formula, space group, method, result
MoWPt3Au3, No. 107, EAM (force field), cell volume (32 atoms) 531.3 Å³
TaW3Mo8, No. 71, PET-MAD-S 1.6 (machine-learned potential), cell volume V (Z = 2) 383.8 Å³
Ba2CePtO6, No. 225, r2SCAN+U, cell volume 600.8 Å³; number of formula units Z 4; volume per atom 15.02 Å³
trimagnesium diphosphide, No. 164, hybrid DFT (HSE06), unit cell volume 96.90 Å³; number of atoms in the cell 5